Simulation summary

Within DFT-r2SCAN, LaRh2Si2 in I4/mmm is found to have a resistivity at 300 K of a square wire 8 nm wide in r2SCAN, with any correction for spin-orbit coupling of 23.8 μΩ cm, a Drude lifetime of the electrons at 300 K in r2SCAN, with any correction for spin-orbit coupling of 12.1 fs, a phonon-limited resistivity at 77 K by Ziman's formula of 3.23 μΩ cm, a plasma energy in r2SCAN, with any correction for spin-orbit coupling of 4.10 eV, a rise of the phonon-limited resistivity with temperature at 300 K in r2SCAN, with any correction for spin-orbit coupling of 0.380 % per K and a ratio of the highest to the lowest resistivity by direction in r2SCAN, with any correction for spin-orbit coupling of 2.14.